{"compound": "Y3PdLi2", "space_group": "P4/mmm", "method": "MACE-MPA-0 (machine-learned potential)", "unit cell volume (6 atoms) [Å³]": 145.0}